DFT results

Within r²SCAN+U, Cu2CoMnO4 [P2/m, monoclinic] is found to have a ΔH_f of -1.26 eV per atom.
Within DFT-r2SCAN, CsLiCeO3 [Cmcm] is found to have an O 2p orbital occupancy per atom of 4.9 and a mean energy of the filled oxygen 2p states measured from the valence band edge of -1.17 eV.
Ca2AsP [P3m1, trigonal] was studied in r²SCAN+rVV10 shifted to the HSE06 gap, where its calculated absorption edge offset above E_g equals 1.68 eV, its energy at which direct absorption first reaches 10 per micrometre equals 2.37 eV, its 589 nm absorption coefficient due to k-conserving transitions equals 0.56 per μm and its ideal PCE at 0.5 μm absorber thickness (direct transitions only) equals 2.9 %.
Within r²SCAN+rVV10 with HSE06 band edges, an oxygen interstitial (O_i) in TiSnO3 [P2_1/m, monoclinic] (in the growth regime where the defect forms most readily) is found to have a formation energy (E_F = E_g/2) of 1.29 eV.